{"compound": "Zn2SbBr", "space_group": "R-3m", "method": "r²SCAN", "volume of the conventional unit cell (hexagonal axes, 12 atoms) [Å³]": 283.5, "volume per atom [Å³]": 23.63}
{"compound": "HgZnSe2", "space_group": "R3m, rhombohedral", "method": "PBE", "volume of the unit cell (hexagonal axes) [Å³]": 323.6, "number of formula units Z": 3}
{"compound": "SrCdSn2P4", "space_group": "I-4, tetragonal", "method": "PET-OMat-S (machine-learned potential)", "unit-cell volume [Å³]": 462.0, "number of formula units Z": 2}
{"compound": "LuCo2As2", "space_group": "I4/mmm", "method": "HSE06", "unit cell volume (10 atoms) [Å³]": 152.6, "volume per atom [Å³]": 15.26}
{"compound": "Pb7Ti8SiO24", "space_group": "Cm, monoclinic", "method": "r²SCAN", "unit-cell volume (Z = 2) [Å³]": 1055}
{"compound": "Si5GeSb8", "space_group": "Pm, monoclinic", "method": "PET-OMAD-S (machine-learned potential)", "cell volume V [Å³]": 438.5, "number of formula units Z": 1, "volume per atom [Å³]": 31.32}
{"compound": "MgPtCu2", "space_group": "I-4m2, tetragonal", "method": "r²SCAN", "cell volume V (Z = 2) [Å³]": 109.3}
{"compound": "ZrSiS4", "space_group": "P2/m, monoclinic", "method": "PET-OMat-S+D3(BJ) (machine-learned potential)", "unit cell volume (6 atoms) [Å³]": 119.7}
{"compound": "HfWTe8", "space_group": "P422, tetragonal", "method": "PBE", "unit cell volume (Z = 1) [Å³]": 303.8}
{"compound": "GeSiCSn", "space_group": "R3m, rhombohedral", "method": "rVV10", "conventional cell volume (hexagonal axes, Z = 3) [Å³]": 220.9, "volume per atom [Å³]": 18.41}
{"compound": "TiV2CN2", "space_group": "I4mm, tetragonal", "method": "PBEsol", "unit cell volume (Z = 2) [Å³]": 106.3}
{"compound": "Cd6Te3S2Se", "space_group": "Cm", "method": "PET-OMat-S (machine-learned potential)", "volume of the conventional unit cell (24 atoms) [Å³]": 758.2}
{"compound": "ScNiSn", "space_group": "P-62m, hexagonal", "method": "r²SCAN", "unit-cell volume (Z = 3) [Å³]": 157.9}
{"compound": "MnNi2Zn", "space_group": "Pmmm, orthorhombic", "method": "PBEsol", "unit cell volume (Z = 1) [Å³]": 46.67, "volume per atom [Å³]": 11.67}
{"compound": "LaAuGa2", "space_group": "R-3m, rhombohedral", "method": "r²SCAN", "volume of the unit cell (hexagonal axes, Z = 3) [Å³]": 266.5}
{"compound": "WMoRu5Ir", "space_group": "Amm2", "method": "PET-OMat-S (machine-learned potential)", "unit cell volume (Z = 2) [Å³]": 229.4, "volume per atom [Å³]": 14.34}
{"compound": "ordered Cd0.75Zn0.25Te", "space_group": "Pmm2, orthorhombic", "method": "PBEsol", "unit cell volume (8 atoms) [Å³]": 259.9}
{"compound": "SrBaZr2O6", "space_group": "P4/mmm, tetragonal", "method": "MACE-MPA-0 (machine-learned potential)", "volume of the conventional unit cell (10 atoms) [Å³]": 150.9}
{"compound": "manganese chromate (MnCrO4)", "space_group": "Cmmm, orthorhombic", "method": "r2SCAN+U", "unit cell volume (Z = 2) [Å³]": 113.0}
{"compound": "Cs2TaVS6", "space_group": "Fm-3m", "method": "PET-OMAD-S (machine-learned potential)", "cell volume [Å³]": 865.9, "number of formula units Z": 4}
{"compound": "In3GaAs3Sb", "space_group": "Amm2, orthorhombic", "method": "HSE06", "volume of the conventional unit cell [Å³]": 457.4, "number of formula units Z": 2, "volume per atom [Å³]": 28.59}
{"compound": "iron platinum (FePt)", "space_group": "Imm2, orthorhombic", "method": "PBEsol", "conventional cell volume [Å³]": 215.0, "number of atoms in the cell": 16}
{"compound": "Ga4PAs2Sb", "space_group": "Pmm2", "method": "LDA", "volume of the unit cell [Å³]": 182.6, "number of atoms in the cell": 8, "volume per atom [Å³]": 22.82}
{"compound": "Pt11Bi", "space_group": "C2/m, monoclinic", "method": "r2SCAN+rVV10", "unit cell volume [Å³]": 386.9, "number of formula units Z": 2, "volume per atom [Å³]": 16.12}